First-principles data

Within hybrid DFT (HSE06), a hydrogen interstitial defect in InSe₃ (No. 1) (remark: further charges may be stable) is found to have an ε(-1/+1) − E_v of 1.22 eV and an E_c − ε(-1/+1) of 0.18 eV. Within hybrid DFT (HSE06), a complex of a fluorine interstitial defect and phosphorus incorporated on the nitrogen sublattice in GaN is found to have an ε(+1/+3) − E_v of 0.95 eV, an E_c − ε(+1/+3) of 2.25 eV, an ε(-1/+1) − E_v of 1.50 eV and an E_c − ε(-1/+1) of 1.70 eV. Lithium incorporated on the strontium sublattice in SrCu₂GeS₄ (No. 154) was studied in r2SCAN with HSE06 band edges, where its acceptor ionization energy (-1/0) equals 0.08 eV and its E_c − ε(-1/0) equals 2.31 eV. O vacancy in SrIn2O4 (Pnma) (site 4c at 0.48 0.25 0.28) was studied in hybrid DFT (HSE06) (remark: further charges may be stable), where its ε(+1/+2) − E_v equals 2.62 eV, its E_c − ε(+1/+2) equals 0.87 eV, its ε(0/+1) − E_v equals 2.77 eV and its donor ionization energy (0/+1) equals 0.71 eV. An oxygen monovacancy in ZnZrNb₂O₈ (No. 3) (atomic position 2e: 0.28, 0.8, 0.81) was studied in hybrid DFT (HSE06) (remark: further charges may be stable), where its ε(+1/+2) − E_v equals 3.63 eV, its E_c − ε(+1/+2) equals 1.23 eV, its ε(0/+1) − E_v equals 3.74 eV and its donor ionization energy (0/+1) equals 1.11 eV. Within r2SCAN+rVV10 with HSE06 band edges, lithium incorporated on the zinc sublattice in Y₂ZnSe₄ spinel is found to have an acceptor ionization energy (-1/0) of 0.05 eV and an E_c − ε(-1/0) of 1.01 eV. Within hybrid DFT (HSE06), F on Se's site in Mg2Cd2TeSe3 (C2) (site 4c at 0.25 0.24 0.26) is found to have an ε(-1/+1) − E_v of 1.96 eV and an E_c − ε(-1/+1) of 0.42 eV. A complex of yttrium incorporated on the lanthanum sublattice and hafnium incorporated on the lanthanum sublattice in A-La₂O₃ was studied in hybrid DFT (HSE06), where its ε(0/+1) − E_v equals 4.84 eV and its acceptor ionization energy (-1/0) equals 4.88 eV. Arsenic incorporated on the selenium sublattice in CsGaSe₃ (No. 14) (atomic position 4e: 0.05, 0.68, 0.86) was studied in hybrid DFT (HSE06), where its ε(0/+1) − E_v equals 0.89 eV, its donor ionization energy (0/+1) equals 1.84 eV, its acceptor ionization energy (-1/0) equals 0.95 eV and its E_c − ε(-1/0) equals 1.78 eV. Fluorine incorporated on the oxygen sublattice in beta-Ca₂SiO₄ (atomic position 4e: 0.28, 0.51, 0.06) was studied in r2SCAN with HSE06 band edges, where its ε(-1/+1) − E_v equals 5.27 eV and its E_c − ε(-1/+1) equals 1.37 eV. Within r2SCAN+rVV10 with HSE06 band edges, a tellurium monovacancy in AgAlTeSe (No. 24) (remark: further charges may be stable) is found to have an ε(0/+2) − E_v of 0.51 eV, an E_c − ε(0/+2) of 1.56 eV, an ε(-2/0) − E_v of 1.42 eV and an E_c − ε(-2/0) of 0.65 eV. Within hybrid DFT (HSE06), a hydrogen interstitial defect in delafossite CuAlO₂ (No. 166) is found to have an ε(0/+1) − E_v of 0.74 eV, a donor ionization energy (0/+1) of 2.74 eV, an acceptor ionization energy (-1/0) of 2.27 eV and an E_c − ε(-1/0) of 1.22 eV. Within DFT (r2SCAN), a complex of a silicon-on-hafnium antisite and phosphorus incorporated on the silicon sublattice in hafnon (HfSiO₄) is found to have an ε(0/+1) − E_v of 4.14 eV and an acceptor ionization energy (-1/0) of 4.49 eV. Al vacancy in AlSiP3 (Pnma) was studied in r2SCAN with HSE06 band edges (remark: further charges may be stable), where its acceptor ionization energy (-1/0) equals 0.02 eV, its E_c − ε(-1/0) equals 0.85 eV, its ε(-2/-1) − E_v equals 0.30 eV, its E_c − ε(-2/-1) equals 0.58 eV, its ε(-3/-2) − E_v equals 0.58 eV and its E_c − ε(-3/-2) equals 0.29 eV. Chlorine incorporated on the oxygen sublattice in Ta₆O₁₃(TeO₃)₂ (No. 176) (lattice site 12i, frac. coords [0.06, 0.63, 0.56]) was studied in r2SCAN+rVV10 with HSE06 band edges, where its ε(-1/+1) − E_v equals 3.07 eV and its E_c − ε(-1/+1) equals 1.26 eV. Niobium incorporated on the tungsten sublattice in 2H-WTe₂ was studied in r2SCAN+rVV10 with HSE06 band edges (remark: further charges may be stable), where its acceptor ionization energy (-1/0) equals 0.07 eV and its E_c − ε(-1/0) equals 1.17 eV. An oxygen interstitial in CaBi₂O₄ (No. 12) was studied in r2SCAN with HSE06 band edges, where its ε(0/+2) − E_v equals 0.74 eV, its E_c − ε(0/+2) equals 2.17 eV, its acceptor ionization energy (-1/0) equals 1.38 eV, its E_c − ε(-1/0) equals 1.53 eV, its ε(-2/-1) − E_v equals 1.50 eV and its E_c − ε(-2/-1) equals 1.42 eV. Chlorine incorporated on the sulfur sublattice in LiAg₂PS₄ (No. 121) was studied in hybrid DFT (HSE06) (remark: further charges may be stable), where its ε(-1/+1) − E_v equals 1.18 eV and its E_c − ε(-1/+1) equals 1.58 eV. Within hybrid DFT (HSE06), chlorine incorporated on the tellurium sublattice in CdTe (remark: further charges may be stable) is found to have an ε(0/+1) − E_v of 1.56 eV and a donor ionization energy (0/+1) of 0.01 eV. Measurements on CdTe (F-43m) find a defect level below the conduction band of 28 meV (for Cl, donor, halogen on Te site, electron trap depth, transient EBC). Within r2SCAN+rVV10 with HSE06 band edges, As on Se's site in cinnabar-type HgSe (P3221) (remark: further charges may be stable) is found to have an ε(-1/+1) − E_v of 0.48 eV and an E_c − ε(-1/+1) of 0.94 eV. Within r2SCAN with HSE06 band edges, a hydrogen interstitial defect in BiO₂ (No. 15) (remark: further charges may be stable) is found to have an ε(-1/+1) − E_v of 2.23 eV and an E_c − ε(-1/+1) of 0.12 eV. Manganese incorporated on the yttrium sublattice in Y₃ONS₂ (No. 12) (lattice site 4i, frac. coords [0.39, 0, 0.06]) was studied in DD-RSH-CAM, where its ε(0/+1) − E_v equals 0.47 eV, its donor ionization energy (0/+1) equals 3.33 eV, its acceptor ionization energy (-1/0) equals 1.21 eV and its E_c − ε(-1/0) equals 2.59 eV. Bromine incorporated on the selenium sublattice in ZnRh₂Se₄ (No. 227) was studied in r2SCAN with HSE06 band edges (remark: further charges may be stable), where its ε(0/+1) − E_v equals 1.31 eV and its donor ionization energy (0/+1) equals 0.02 eV. A silver interstitial defect in melt-quenched amorphous O₀.₇₅W₀.₂₅ (average over sites) was studied in DFT (r2SCAN) (remark: the same calculation in HSE06 failed its lab check; a learned potential made the glass), where its ε(+1/+2) − E_v equals 0.56 eV, its ε(0/+1) − E_v equals 2.53 eV and its acceptor ionization energy (-1/0) equals 2.73 eV. Within r2SCAN with HSE06 band edges, nitrogen incorporated on the oxygen sublattice in delafossite CuScO₂ (No. 166) (remark: further charges may be stable) is found to have an acceptor ionization energy (-1/0) of 0.74 eV and an E_c − ε(-1/0) of 2.85 eV. A complex of yttrium incorporated on the aluminum sublattice and lanthanum incorporated on the aluminum sublattice in alpha-Al₂O₃ was studied in hybrid DFT (HSE06), where its ε(+1/+2) − E_v equals 0.45 eV, its E_c − ε(+1/+2) equals 7.65 eV, its ε(0/+1) − E_v equals 0.94 eV, its donor ionization energy (0/+1) equals 7.16 eV, its acceptor ionization energy (-1/0) equals 7.93 eV and its E_c − ε(-1/0) equals 0.18 eV. Nickel incorporated on the magnesium sublattice in MgCdO₂ (No. 160) was studied in r2SCAN with HSE06 band edges (remark: further charges may be stable), where its ε(0/+1) − E_v equals 1.28 eV. Lithium incorporated on the strontium sublattice in Sr₄Ta₂O₉ (No. 176) (4f position, fractional coordinates 1/3, 2/3, 0.14) was studied in hybrid DFT (HSE06), where its ε(-1/+1) − E_v equals 1.20 eV and its E_c − ε(-1/+1) equals 4.69 eV. Within hybrid DFT (HSE06), barium incorporated on the cesium sublattice in CsTbZnSe₃ (No. 63) (remark: 4f levels left out) is found to have an ε(-1/+1) − E_v of 2.77 eV and an E_c − ε(-1/+1) of 0.22 eV. A hydrogen interstitial defect in wurtzite-derived Mg₂PN₃ was studied in r2SCAN with HSE06 band edges, where its ε(-1/+1) − E_v equals 2.86 eV and its E_c − ε(-1/+1) equals 2.21 eV. Magnesium incorporated on the copper sublattice in 3R-LaCuO₂ was studied in hybrid DFT (HSE06), where its ε(0/+1) − E_v equals 2.62 eV, its donor ionization energy (0/+1) equals 1.25 eV, its acceptor ionization energy (-1/0) equals 2.91 eV and its E_c − ε(-1/0) equals 0.96 eV. Antimony incorporated on the silicon sublattice in FeSi-type RuSi (No. 198) was studied in r2SCAN with HSE06 band edges (remark: further charges may be stable), where its ε(0/+1) − E_v equals 0.65 eV and its donor ionization energy (0/+1) equals 0.10 eV.